r2SCAN+rVV10 with HSE06 band edges predicts that a Sb2S3 (100)/WO3 (001) stack has an E_v(Sb2S3) - E_v(WO3) of 1.61 eV and an E_c(Sb2S3) - E_c(WO3) of 1.73 eV.
r2SCAN+rVV10 gives LaAgMgSe3 (Pnma) a magnetic moment of 0.00 μB per atom.
r²SCAN gives recoil-free γ-ray resonance absorption by tin-119 in Ba2AgAl3Sn4 (P-4m2) a site-averaged isomer shift δ_IS (CaSnO3 or SnO2 reference) of 2.03 mm/s.
r²SCAN gives SrMg2MoN4 (Pmn21) (remark: signs depend on the cell's orientation) a piezoelectric tensor component e15 of 0.08 C/m2, a piezoelectric tensor component e24 of 0.57 C/m2, a piezoelectric tensor component e31 of 0.39 C/m2, a piezoelectric tensor component e32 of 0.19 C/m2 and a piezoelectric tensor component e33 of -0.76 C/m2.
r²SCAN predicts that Mg5Sn6 (C2/m) has a small-sphere absorption in water over the 400–700 nm range of 8.6 μm²/μm³ and a small-sphere absorption in water over the 700–1350 nm range of 2.5 μm²/μm³.
HSE predicts that Hf8RuTe6 (Pmmn) has a calculated bandgap energy of 0.00 eV.
r²SCAN gives VAu2 (Immm) an rms displacement u_rms of V along [100] at T = 298 K of 0.088 angstrom, a root-mean-square displacement of vanadium atoms along b at 298 K of 0.081 angstrom, a √⟨u_c²⟩ of V at 298 K of 0.070 angstrom, an rms displacement u_rms of Au along [100] at T = 298 K of 0.087 angstrom, a root-mean-square displacement of gold atoms along b at 298 K of 0.085 angstrom and a √⟨u_c²⟩ of Au at 298 K of 0.071 angstrom.
r²SCAN gives Sc6PSe5 (C2/m) an ε_2 at 0.5 eV excluding the intraband (Drude) term of 50, an ε_2 at 0.75 eV excluding the intraband (Drude) term of 59, an ε_2 at 1 eV excluding the intraband (Drude) term of 28, an ε_2 at 1.25 eV excluding the intraband (Drude) term of 13, an ε_2 at 1.5 eV excluding the intraband (Drude) term of 8.0 and an ε_2 at 2 eV excluding the intraband (Drude) term of 4.2.
r²SCAN predicts that β-ytterbium disilicate (at T = 300 K) has a frequency ω at which the normalized cumulative κ_L of 100 nm grains reaches 50% of 76 cm^-1 and a frequency ω at which the normalized cumulative κ_L of 100 nm grains reaches 90% of 336 cm^-1.
r2SCAN with HSE06 band edges predicts that crystalline Ta3W/amorphous Al2O3, interfacial oxygen 7 nm⁻² (remark: a learned potential made the glass; doubtful) has an E_F − E_v at the interface of 4.074 eV.
r²SCAN predicts that Cu2HgGeSeS3 (Cm) has an E_f of -0.35 eV/atom.
r2SCAN+rVV10 shifted to the HSE06 gap gives Pt3P2S8 (P-3m1) a direct absorption onset at α = 1 μm⁻¹ of 2.99 eV, a calculated optical absorption onset relative to E_g of 0.12 eV, a direct absorption onset at α = 10 μm⁻¹ of 3.48 eV, a direct contribution to the absorption coefficient at 589 nm of 0.00 per μm and an ideal solar conversion efficiency of a 0.5 micron thick PV cell without phonon-assisted absorption of 4.2 %.